Al5As3Sb2 [Imm2]
functional: r2SCAN
longest distance from Al to its first shell of neighbours: 2.662 Å

Mg6IrIn2 [Immm]
functional: r2SCAN
colour CIELAB (L*): 83
colour CIELAB (a*): -1
colour CIELAB (b*): -3
colour CIELAB (C*): 3

AgScTe2 [R3m]
functional: r2SCAN+rVV10 and r2SCAN
mean longitudinal polar phonon: 27 meV

LiBaLuS3 [C2/m]
functional: HSE06
calculated least direct gap: 2.86 eV
calculated band gap with spin-orbit coupling: 2.62 eV